formula, space group, functional, remark, result
LiYbPb, P-6m2, r²SCAN, -, unit cell volume (Z = 3) 222.0 Å³
orthorhombic Cu5LuS4, Pmc2_1, r²SCAN, -, cell volume (Z = 2) 325.0 Å³; volume per atom 16.25 Å³
monoclinic In4P2AsSb, Cm, MACE-MPA-0 (machine-learned potential), -, volume of the unit cell 472.1 Å³; number of formula units Z 2
orthorhombic BaGe, Cmcm, r²SCAN, -, unit cell volume 264.9 Å³; number of atoms in the cell 8; volume per atom 33.11 Å³
trigonal PbAg2Rb3Cl9, P-3m1, r²SCAN+rVV10, -, unit cell volume 422.9 Å³; number of formula units Z 1
triclinic Al27Sb26N, P1, HSE06, -, unit cell volume 1526 Å³; number of formula units Z 1
monoclinic V5TlS8, Cm, r²SCAN, -, cell volume (Z = 2) 513.0 Å³; volume per atom 18.32 Å³
TiGa2, I41/amd, r²SCAN, -, unit cell volume (24 atoms) 369.4 Å³
rhombohedral InSbSe2Te, R3m, PET-OMat-S+D3(BJ) (machine-learned potential), -, cell volume V (hexagonal axes) 408.7 Å³; number of formula units Z 3
monoclinic Zr4GeAs7, Pm, GGA-PBEsol, -, cell volume V (12 atoms) 222.9 Å³; volume per atom 18.58 Å³
trigonal Co2Li3H9, P-3m1, r²SCAN, -, cell volume (Z = 1) 96.46 Å³
hexagonal WSbBr, P-6m2, rev-vdW-DF2, -, volume of the conventional unit cell 133.1 Å³; number of atoms in the cell 6; volume per atom 22.19 Å³
rhombohedral NpSc3Na3Se8, R-3m, r²SCAN+rVV10, -, volume of the conventional unit cell (hexagonal axes) 1105 Å³; number of atoms in the cell 45; volume per atom 24.55 Å³
orthorhombic Sn2GeSi, Pmm2, SevenNet-0 (machine-learned potential), doubtful: it relaxed to a cell whose proportions differ from the given one's by over 8%, volume of the unit cell 113.2 Å³; number of formula units Z 1
monoclinic BiPbBaSbS6, Cm, vdW-DF-cx, -, unit-cell volume 535.0 Å³; number of atoms in the cell 20
CoPd, R-3m, MEAM (force field), -, "volume of the unit cell (hexagonal axes, Z = 3) 78.96 Å³"